FeB-type HfB in Pnma; r²SCAN; energy above hull: 14 meV/atom; cohesive energy: 7.07 eV/atom; states at Fermi level: 0.37 per eV per atom; unenhanced Sommerfeld coefficient: 1.76 mJ/(mol K²); density: 12.17 g/cm³; formation energy with spin-orbit coupling: -0.792 eV/atom [measured: density = 12.19 g/cm³ (orthorhombic); HfB (phase not stated): formation enthalpy = -47 kcal/mol, or -1.02 eV/atom (298 K)]